chromium hafnium fluoride (CrHfF6) (No. 139)
functional: spin-polarised G0W0@HSE06 (with r2SCAN+U's spin-orbit coupling added)
conduction-band-edge exchange splitting ΔE_ex (G₀W₀/HSE06 + SOC): 0.00 eV
HSE06+G0W0 band gap with spin-orbit coupling: 6.42 eV
HSE06+G0W0+SOC energy of the lowest empty d level relative to the conduction band minimum: 0.45 eV